formula; space group; case; method; result
orthorhombic PdSn(010) surface; -; thickness t = 7.9 Å; rev-vdW-DF2; work function φ 4.5 eV
HfNbCN; No. 156; -; DFT (LDA); "near-Fermi-level density of states (DOS, window half-width ≈ 0.2 eV) 0.173 states/eV per atom; average Fermi velocity 4.900 10⁵ m/s"